Computed values

DFT (r2SCAN) gives HfNbCN [R3m, no. 160] a states at Fermi level with spin-orbit coupling of 0.34 per eV per atom and a cohesive energy with spin-orbit coupling of 7.43 eV/atom.